Simulation summary

| Compound | Symmetry | System | Method | Remark | Result |
|---|---|---|---|---|---|
| tetragonal FeIr2Ni | I-4m2, tetragonal | (100) surface plane, 7.3 Å thick film | r²SCAN | - | work function 4.98 eV |
| tetragonal EuC2 (europium dicarbide) | I4/mmm, tetragonal | - | HSE12 | - | lowest optical phonon at the zone centre (negative if imaginary) 181.8 cm⁻¹ |
| ScIr3B3 | P63/m | - | r²SCAN | - | nearest neighbours (Ir–B) 2.11 Å; nearest neighbours (Sc–B) 2.56 Å |
| hexagonal Cu2In3IrMg3 | P-62m, hexagonal | - | r²SCAN | - | resistivity times mean free path along worst axis 20.1 ×10⁻¹⁶ Ω m² |
| Ti6SnO | P63/m | - | r²SCAN | - | energy above competing phases 63 meV/atom; states at Fermi level 0.61 per eV per atom |
| monoclinic N6Sc5Y | C2/m, monoclinic | point defect Zr_{Sc}, lattice site 4h, frac. coords 0 0.17 0.5, in the growth limit where the defect forms most readily | r2SCAN with HSE06 band edges | further charges may be stable; Its formation energy is below zero at every Fermi level, so either the crystal takes up this defect in bulk, or a competing phase that would limit it isn't listed | formation energy with Fermi level at valence band top (charge +1) -1.37 eV; formation energy with Fermi level at valence band top (charge 0) -0.42 eV |
| X1 phase yttrium orthosilicate | - | point defect O_{i}, under the most favorable growth conditions for the defect | r2SCAN with HSE06 band edges | further charges may be stable | formation energy with Fermi level in mid gap 1.72 eV |
| HfNi3Pt4 | I4/mmm | - | r²SCAN | - | magnetisation 0.28 T; spin polarisation at Fermi level -58 % |